Computed values

Mg2Pd2Bi (P4/mbm) | r²SCAN | unscreened intraband plasma energy: 5.90 eV | lowest principal unscreened plasma frequency: 5.06 eV | lowest plasmon energy ħω_pl: 7.07 eV | localised surface plasmon Q factor (−ε_1/ε_2) for 633 nm light: 0.96 | percentage of solar radiation absorbed by an opaque slab: 28 % | daylight transmittance of a 10 nm film: 27 %